formula  space group  theory  result
rhombohedral AlAuC2O6  R-3, no. 148  BLYP  volume of the conventional unit cell (hexagonal axes) 342.1 Å³; number of atoms in the cell 30
ilmenite-type ZnSiO3  R-3, no. 148  HSE06  volume of the conventional unit cell (hexagonal axes, 30 atoms) 269.2 Å³